Simulation summary

Crystal, Space group, Theory, Result
KCu2VO4, "I-42m, tetragonal", DFT (PBEsol), unit-cell volume 198.1 Å³; number of formula units Z 2
ZrHfO4, "P2/c, monoclinic", DFT (PBEsol), unit-cell volume 167.9 Å³; number of formula units Z 2; volume per atom 13.99 Å³
LaO, Fm-3m, SevenNet-l3i5 (machine-learned potential), conventional cell volume (Z = 4) 137.8 Å³
HfCuGe, Pnma, r2SCAN meta-GGA, conventional cell volume (Z = 4) 187.8 Å³
Ta2Se, "C2/m, monoclinic", r2SCAN meta-GGA, volume of the unit cell 1480 Å³; number of formula units Z 24
La3ZnN, "Pnma, orthorhombic", r²SCAN+rVV10, unit cell volume (20 atoms) 509.8 Å³
Zr4FeGa, "P4/mcc, tetragonal", DFT (PBEsol), unit cell volume 227.2 Å³; number of formula units Z 2
SnBr2 (tin(II) bromide), "P6_3/m, hexagonal", r2SCAN meta-GGA, cell volume V (Z = 6) 613.1 Å³
CaTi2Se5, "C2, monoclinic", r2SCAN meta-GGA, cell volume 1201 Å³; number of atoms in the cell 48; volume per atom 25.01 Å³
Ta2Re4W, "C2/m, monoclinic", r²SCAN+SOC, cell volume V (Z = 2) 220.5 Å³; volume per atom 15.75 Å³
RhPb2, "Fm-3m, cubic", PET-OMat-S (machine-learned potential), unit cell volume 300.7 Å³; number of formula units Z 4
Co5NbTe4, "Cm, monoclinic", r2SCAN meta-GGA, volume of the unit cell (Z = 2) 377.8 Å³
alpha-manganese arsenide, "P6_3/mmc, hexagonal", r2SCAN meta-GGA, volume of the unit cell (Z = 2) 69.52 Å³; volume per atom 17.38 Å³
Ag2Ta4O11, R-3c, r²SCAN+rVV10, "volume of the unit cell (hexagonal axes, 102 atoms) 1224 Å³"
Mo2Si, "I4/mcm, tetragonal", r2SCAN meta-GGA, cell volume V 173.1 Å³; number of atoms in the cell 12
YAgS2, "I4_1md, tetragonal", r2SCAN meta-GGA, conventional cell volume 352.0 Å³; number of atoms in the cell 16
Sc3TaNb2C6, "C2/m, monoclinic", r2SCAN meta-GGA, cell volume V 281.9 Å³; number of atoms in the cell 24
PbZrBr6, "P312, trigonal", rev-vdW-DF2, volume of the conventional unit cell 276.8 Å³; number of atoms in the cell 8
Ba3Sr5Mg, "Imm2, orthorhombic", DFT (PBEsol), unit cell volume 892.0 Å³; number of formula units Z 2
TaMoSSe3, "P3m1, trigonal", rVV10, volume of the unit cell 128.5 Å³; number of formula units Z 1
C14H10P2, "P2_1/c, monoclinic", PBEsol+D3, unit-cell volume (Z = 2) 527.1 Å³
Ti4CN, "C2/m, monoclinic", DFT (PBE), volume of the conventional unit cell (Z = 4) 313.5 Å³; volume per atom 13.06 Å³
Zn6S5Te, P3m1, DFT (PBEsol), unit-cell volume (Z = 1) 246.8 Å³
ZnBe4Te5, "R3m, rhombohedral", r2SCAN meta-GGA, "unit cell volume (hexagonal axes, Z = 3) 714.3 Å³"